orthorhombic Y3Co2 (space group No. 58) / r2SCAN+rVV10 / total spin moment: 0.00 μB/formula unit
orthorhombic RbYbI3 (space group No. 62) / GGA-PBE / total spin moment: 0.00 μB/formula unit
TaCo4Ga3 (space group I4/mmm) / HSE / total spin moment: 3.38 μB/formula unit
cubic K2NaMoF6 (space group No. 225) / rSCAN / total spin moment: 3.0 μB/formula unit
monoclinic Sr3Cu3(PO4)4 (space group No. 15) / r²SCAN / total spin moment: 0.00 μB/formula unit
tetragonal RhSn2 (space group No. 140) / r²SCAN / total spin moment: 0.00 μB/formula unit
trigonal Rb3NiV2O8 (space group No. 164) / r²SCAN (remark: another spin order may be lower) / total spin moment: 3.00 μB/formula unit
CdTh5S4 (space group R-3m) / r²SCAN / total spin moment: 0.00 μB/formula unit
cubic CrNi2Ga (space group No. 221) / GGA-PBEsol (remark: not the ground state) / total spin moment: 2.76 μB/formula unit
monoclinic MnBO3 (space group No. 11) / r2SCAN+U / total spin moment: 0.00 μB/formula unit
tetragonal Rh4Al3Sn2 (space group No. 139) / r²SCAN / total spin moment: 0.00 μB/formula unit
tetragonal Mg2Zr2Ti (space group No. 139) / r²SCAN / total spin moment: 0.00 μB/formula unit
NaZn2Ge2 (space group I4/mmm) / GGA-PBE / total spin moment: 0.00 μB/formula unit
HgNi2Se3 (space group P-3m1) / r2SCAN+rVV10 / total spin moment: 0.00 μB/formula unit
rhombohedral LiPb (space group No. 166) / r²SCAN / total spin moment: 0.00 μB/formula unit
trigonal K3V3O8 (space group No. 164) / r2SCAN+U / total spin moment: 0.00 μB/formula unit